Computed values

crystal; symmetry; system; functional; remark; result
Ba3NSe; C2/c, #15; -; hybrid DFT (HSE06); -; computed bandgap 0.10 eV
Ba5In2Ge (barium indium germanide); I4/mcm, #140; -; DFT (r2SCAN); -; "magnetization 0.058 T; Fermi-level spin polarization 56 %"
LaCr2AmO6 (lanthanum chromium americium oxide); Pmc21, #26; -; r2SCAN+U; -; "minimum chromium–oxygen bond distance d_min 1.96 angstrom; minimum americium–oxygen bond distance d_min 2.36 angstrom; minimum lanthanum–oxygen bond distance d_min 2.41 angstrom"
Bi2NiMnO6 (bismuth nickel manganese oxide); C2/c, #15; -; r2SCAN+U; -; computed bandgap 1.35 eV
B1 NdSb (100)/matlockite-type CaHBr (001) interface; -; -; r2SCAN+rVV10 with HSE06 band edges; "this method failed a lab check: a barrier's change between two metals on one substrate; 4f levels left out"; "n-type SBH 1.47 eV; p-type SBH 3.69 eV"
RuBaSbO6; P312, #149; neutral Cu_i center, 27 atoms per supercell; DFT (r2SCAN); -; maximum change in position of a host atom 0.205 angstrom
KMg(NH)(NH2); Pnma; -; hybrid DFT (HSE06); -; "computed lowest direct bandgap 3.11 eV; bandgap calculated with spin–orbit coupling (SOC) 3.11 eV"
TmAgSe2 (thulium silver selenide); P212121, #19; Zr_Tm center; r2SCAN with HSE06 band edges; -; emission bandwidth at 300 K for hole capture by a center of charge 0 0.27 eV
Ba3OTe2; Pnma, #62; absolute temperature 300 K; r2SCAN+rVV10; -; "median group velocity of heat-carrying phonons along the direction of lowest thermal conductivity 1.3 km/s; median lifetime of phonons carrying heat along the worst-conducting direction 16 ps"
ZrTeS4; Pmn21, #31; -; r2SCAN + SOC; -; "hole-band spin splitting 0.00 meV; SOC-induced conduction-band spin splitting 0.00 meV; conduction-band spin-splitting coefficient α 0.16 eV Å"
ScPtAl intermetallic; Pnma, #62; -; DFT (r2SCAN); -; "unscreened intraband plasma energy 3.71 eV; minimum unscreened plasma energy over polarizations 2.82 eV; lowest-energy plasmon 15.38 eV; localized surface plasmon resonance quality factor −ε1/ε2 at 633 nm 0.02; solar absorptance at zero transmittance 42 %; visible transmittance T_vis at a film thickness of 10 nm 27 %"
CuBaSiTe3; Pc, #7; -; hybrid DFT (HSE06); -; formation enthalpy -0.83 eV per atom
Cu2AgSn; Pmmn; -; DFT (r2SCAN); -; volume 15.7 Å^3/atom
NaGa2I3 (sodium gallium iodide); I4/mmm, #139; -; r2SCAN+rVV10; -; "me* (∥ ab) 0.26 m₀; me* along c 1.0 m₀"
FeCo4In5 intermetallic; P4/mmm, #123; uniaxial strain ε = +1.6% along [110]; SevenNet-l3i5 (machine-learned potential); -; volume 15.6 Å^3/atom
BaPdAl9 intermetallic; P63/mmc, #194; -; DFT (r2SCAN); -; "absorptive part of the interband relative permittivity at 3 eV 18; absorptive part of the interband relative permittivity at 5 eV 3.8"
Sc6As2TeSe3; C2/m, #12; -; DFT (r2SCAN); -; "G-modulus 50.6 GPa; E-modulus 126 GPa; Poisson's ratio 0.24; calculated density 5.08 g/cm³; bulk modulus (K) 81.0 GPa; universal elastic anisotropy index 0.55"
Ag2BaGeSe4; I222, #23; -; r2SCAN + SOC; The undoped crystal's own electrons and holes change the coefficient by 10 μV/K or more up to 10¹⁸ per cm³ at 600 K and up to 10¹⁹ at 900 K, and the second set's often at heavier doping and lower temperature too. Those values hang on the gap, and on giving electrons and holes the same relaxation time. r2SCAN usually makes a gap too narrow. HSE06 gives these bands a gap of 0.93 eV; "conductivity-to-relaxation-time ratio (undoped, c direction, 300 K) 0.00024 ×10¹⁸ per Ω m s; conductivity-to-relaxation-time ratio (undoped, c direction, 600 K) 0.039 ×10¹⁸ per Ω m s; conductivity-to-relaxation-time ratio (undoped, c direction, 900 K) 0.27 ×10¹⁸ per Ω m s"
Cd3Be2STe4; Imm2, #44; -; HSE12s; -; "reciprocal of the direction-averaged inverse hole effective mass 0.449 m₀; Hill-averaged shear modulus GH 23.72 GPa; Young's modulus E in the Hill approximation 61.42 GPa; highest Γ-point phonon frequency of the simulation cell 528.9 cm⁻¹; alloy formation enthalpy from the Imm2 parent compounds Be5STe4 and Cd5STe4 27.61 meV per atom; Poisson's ratio (Voigt–Reuss–Hill average) 0.295"
Ga2Zn6Ag3BO12; I222, #23; (010) in-plane biaxial strain of +0.75%; DFT (r2SCAN); -; volume 11.9 Å^3/atom
cubic MgS (100)/columbite-type CaNb2O6 (010); -; -; r2SCAN+rVV10 with HSE06 band edges; -; "valence band offset (MgS relative to CaNb2O6) 2.40 eV; conduction band offset (MgS relative to CaNb2O6) 0.95 eV"
MoSeTe on HfS2; -; -; r2SCAN+rVV10; unreliable, as it has next to no gap; "interfacial binding energy (Eb) 15.88 meV Å⁻²; interlayer spacing 3.623 angstrom; interface dipole (ID) -0.194 eV"
RaYbSi4N7; P63mc; -; DFT (r2SCAN); -; "electric field gradient Vzz at Ra -0.75 ×10²¹ V/m²; EFG asymmetry parameter η at the Ra site 0.37"
UH8C14O6; C2/m, #12; -; r2SCAN+rVV10; -; "electric field gradient Vzz at U 103 ×10²¹ V/m²; EFG asymmetry parameter η at the U site 0.25"
Ba2CeCu2Se5 (barium cerium copper selenide); C2/m, #12; -; r2SCAN+rVV10; -; "copper 3d band centre (filled states only, valence band top at zero) -2.05 eV; occupation n_4p per Se atom 4.9; selenium 4p band centre (filled states only, valence band top at zero) -2.65 eV"
Na2BaPuCl8 (sodium barium plutonium chloride); P2/m, #10; -; r2SCAN+U; -; magnetization 0.13 T
B1 MgO (100) on cubic BaSnO3 (100); -; -; r2SCAN+rVV10; -; "work of separation per unit area 2.32 J/m2; shortest nearest-neighbour distance across the interface 2.12 angstrom; dipole-induced potential shift at the interface -0.52 eV"
K2PuBr4Cl2; C2/m; -; r2SCAN+rVV10; -; "convex hull distance ΔE_hull 13 meV per atom; cohesive energy per atom 3.52 eV per atom; calculated density 4.09 g/cm³; spin-orbit-corrected formation energy per atom -1.965 eV per atom"
WRuP (tungsten ruthenium phosphide); Pnma, #62; -; DFT (r2SCAN); -; "unscreened intraband plasma energy 3.23 eV; minimum unscreened plasma energy over polarizations 2.85 eV; solar absorptance at zero transmittance 45 %; visible transmittance T_vis at a film thickness of 10 nm 14 %; bandwidth of hyperbolic dispersion 0.00 eV; mean imaginary dielectric constant ε₂ due to interband transitions at wavelengths of 800 to 2500 nm 29"
CuZn2F8 (copper zinc fluoride); C2/m, #12; absolute temperature 300 K; DFT (r2SCAN); -; "ω at 50% κph accumulation (100 nm grains) 69 cm⁻¹; ω at 90% κph accumulation (100 nm grains) 287 cm⁻¹"
MgPd2CuGa2 intermetallic; P-3m1, #164; -; DFT (r2SCAN); -; formation enthalpy -0.49 eV per atom
La3Ir2Si4 (lanthanum iridium silicide); C2/m, #12; -; DFT (r2SCAN); -; "absorptive part of the interband relative permittivity at 0.5 eV 55; absorptive part of the interband relative permittivity at 0.75 eV 33; absorptive part of the interband relative permittivity at 1 eV 25; absorptive part of the interband relative permittivity at 1.25 eV 21; absorptive part of the interband relative permittivity at 1.5 eV 18; absorptive part of the interband relative permittivity at 2 eV 12"